DFT results

LiC in Immm, at 8 GPa by DFT-r2SCAN -> maximum first-shell bond length around carbon 1.245 Å, dilatation ΔV/V -13.64 %